compound & space group & system & functional & result \\
\hline
Fe1 Ge1 Re1 & No. 194 & - & PBEsol & total magnetic moment per atom 0.58 Bohr magnetons per atom \\
MnCr2SiSe6 & R3 & +2% biaxial strain in the (0001) plane & LDA & theoretical energy gap 0.00 eV \\